First-principles data

crystal  symmetry  case  theory  remark  vacuum work function [eV]
Ti<sub>5</sub>ZnGa<sub>3</sub>(0001) surface  P6<sub>3</sub>/mcm  -  r²SCAN  -  3.6
KPtGa6  P4/nmm  (203) surface  r²SCAN  -  3.6
LiTiPt<sub>2</sub>(331) surface  Fm-3m  -  r²SCAN  -  4.1
Fe4RhGa2  R-3m  (0001) surface  r²SCAN  -  4.6
PtSbSe(010) surface  Pmn2<sub>1</sub>  t<sub>film</sub> = 10.3 Å  r²SCAN  -  4.4
Gd<sub>2</sub>AlGe<sub>2</sub>(001) surface  C2/c  top layer Al, then Gd  r²SCAN  -  3.9
Ti<sub>4</sub>MnCo<sub>5</sub>(110) surface  P4/mmm  t<sub>film</sub> = 4.2 Å  r²SCAN  doubtful  4.2
CaCuAs(11-20) surface  P-6m2  t<sub>film</sub> = 10.2 Å  r2SCAN+rVV10  doubtful  3.8